- NpRhYO$_6$ (#163): r2SCAN meta-GGA conduction-band density-of-states effective mass 6.5 m_e, N$_C$ (300 K) 4.2e+20 per cm³, energy difference from the first conduction band to the next with the same spin 0.00 eV, separation between E$_c$↑ and E$_c$↓ 0.09 eV, hole eff. mass 2.7 m_e, hole DOS mass m$_{dh}$ 6.0 m_e
- LiFeVP$_2$O$_8$F$_2$ (#1): r2SCAN+U conduction-band density-of-states effective mass 8.2 m_e, N$_C$ (300 K) 5.9e+20 per cm³, energy difference from the first conduction band to the next with the same spin 0.03 eV, hole eff. mass 34 m_e, hole DOS mass m$_{dh}$ 14 m_e, effective DOS N$_v$ (T = 300 K) 1.3e+21 per cm³
- CrCoKSe$_3$ (#11): r2SCAN meta-GGA conduction-band density-of-states effective mass 5.8 m_e, N$_C$ (300 K) 3.5e+20 per cm³, energy difference from the first conduction band to the next with the same spin 0.00 eV, hole eff. mass 0.90 m_e, hole DOS mass m$_{dh}$ 1.8 m_e, effective DOS N$_v$ (T = 300 K) 6e+19 per cm³
- Sn$_2$ZnF$_6$ (#14): r2SCAN meta-GGA conduction-band density-of-states effective mass 2.4 m_e, N$_C$ (300 K) 9.4e+19 per cm³, energy difference between the first and second conduction bands 0.00 eV, hole eff. mass 2.4 m_e, hole DOS mass m$_{dh}$ 4.8 m_e, effective DOS N$_v$ (T = 300 K) 2.6e+20 per cm³
- TiPbRbCl$_6$ (#1): r2SCAN+U+rVV10 conduction-band density-of-states effective mass 9.8 m_e, N$_C$ (300 K) 7.7e+20 per cm³, energy difference from the first conduction band to the next with the same spin 0.00 eV, separation between E$_c$↑ and E$_c$↓ 0.54 eV, hole eff. mass 8.4 m_e, hole DOS mass m$_{dh}$ 7.1 m_e
- ZrCs$_2$I$_4$Cl$_2$ (#12): r2SCAN+rVV10 conduction-band density-of-states effective mass 5.6 m_e, N$_C$ (300 K) 3.3e+20 per cm³, energy difference between the first and second conduction bands 0.27 eV, hole eff. mass 1.7 m_e, hole DOS mass m$_{dh}$ 4.6 m_e, effective DOS N$_v$ (T = 300 K) 2.5e+20 per cm³
- TmNbO$_4$ (thulium niobate) (#15): r2SCAN meta-GGA conduction-band density-of-states effective mass 3.7 m_e, N$_C$ (300 K) 1.8e+20 per cm³, energy difference between the first and second conduction bands 0.00 eV, hole eff. mass 2.4 m_e, hole DOS mass m$_{dh}$ 3.0 m_e, effective DOS N$_v$ (T = 300 K) 1.3e+20 per cm³
- Ba$_6$N$_2$Te$_3$ (#167): r2SCAN+rVV10 conduction-band density-of-states effective mass 2.6 m_e, N$_C$ (300 K) 1e+20 per cm³, energy difference between the first and second conduction bands 0.00 eV, hole eff. mass 1.9 m_e, hole DOS mass m$_{dh}$ 2.7 m_e, effective DOS N$_v$ (T = 300 K) 1.1e+20 per cm³
- Pr$_4$K$_5$Si$_4$O$_{16}$F (#82): r2SCAN meta-GGA conduction-band density-of-states effective mass 0.86 m_e, N$_C$ (300 K) 2e+19 per cm³, energy difference between the first and second conduction bands 0.06 eV, hole eff. mass 13 m_e, hole DOS mass m$_{dh}$ 13 m_e, effective DOS N$_v$ (T = 300 K) 1.1e+21 per cm³
- Ho(SO₄)F (Pnma): r2SCAN meta-GGA conduction-band density-of-states effective mass 2.2 m_e, N$_C$ (300 K) 8.4e+19 per cm³, energy difference between the first and second conduction bands 0.00 eV
- Hf$_2$ON$_2$ (#1): r2SCAN meta-GGA conduction-band density-of-states effective mass 0.67 m_e, N$_C$ (300 K) 1.4e+19 per cm³, energy difference between the first and second conduction bands 0.64 eV, hole eff. mass 1.7 m_e, hole DOS mass m$_{dh}$ 3.0 m_e, effective DOS N$_v$ (T = 300 K) 1.3e+20 per cm³
- CuAg$_3$Cl$_4$ (#121): r2SCAN+rVV10 conduction-band density-of-states effective mass 0.29 m_e, N$_C$ (300 K) 3.8e+18 per cm³, energy difference between the first and second conduction bands 1.46 eV, hole eff. mass 6.6 m_e, hole DOS mass m$_{dh}$ 7.1 m_e, effective DOS N$_v$ (T = 300 K) 4.8e+20 per cm³